Calculated properties

Sc₄Sb₃Se in Pm3̄m, no. 221
functional: DFT-r2SCAN
cell volume (Z = 1): 194.9 Å³
volume per atom: 24.36 Å³

KLaHfZrO6 in I-4
functional: DFT-r2SCAN
cell volume (20 atoms): 274.0 Å³

AlNa₂BO₄ in I4̄, no. 82
functional: DFT-PBEsol
cell volume (16 atoms): 166.8 Å³
volume per atom: 10.42 Å³

SnPb₃S₄ in P4/mmm, no. 123
functional: vdW-DF3-opt1
cell volume (Z = 1): 203.2 Å³

HgAu₂Sc₃ in P4/mmm, no. 123
functional: PET-OMat-S (machine-learned potential)
cell volume (6 atoms): 122.7 Å³

ZrHfO₃Te in Pmm2, no. 25
functional: DFT-PBEsol
cell volume (Z = 1): 106.8 Å³

BiTl₃Se₄ in I4/mmm, no. 139
functional: PBEsol+D3(BJ)
cell volume (16 atoms): 413.7 Å³

NiNb2O6 in P42/mnm
functional: DFT-PBEsol
cell volume: 199.8 Å³
number of formula units Z: 2

CSi₃ in R3m, no. 160
functional: GFN1-xTB (tight binding)
cell volume (hexagonal axes, 12 atoms): 195.3 Å³
volume per atom: 16.28 Å³

OsTiAs in P31m, no. 157
functional: MACE-MPA-0 (machine-learned potential)
cell volume: 137.8 Å³
number of formula units Z: 3

GaCuP in P6₃/mmc, no. 194
functional: r2SCAN+rVV10
cell volume (12 atoms): 180.7 Å³

Co₃AsO₈ in C2/m, no. 12
functional: r2SCAN+U
cell volume: 247.2 Å³
number of atoms in the cell: 24

Bi₃Na₂K in P4/mmm, no. 123
functional: r2SCAN+rVV10
cell volume (Z = 1): 176.6 Å³
volume per atom: 29.43 Å³

FeTa₃N in Cmcm, no. 63
functional: DFT-r2SCAN
cell volume: 275.6 Å³
number of atoms in the cell: 20
volume per atom: 13.78 Å³

Pt₃LaB in P4mm, no. 99
functional: r2SCAN+D3(BJ)-ATM
cell volume: 83.22 Å³
number of formula units Z: 1

HgCd₃S₃Te in P1, no. 1
functional: DFT-PBEsol
cell volume: 217.0 Å³
number of formula units Z: 1
volume per atom: 27.12 Å³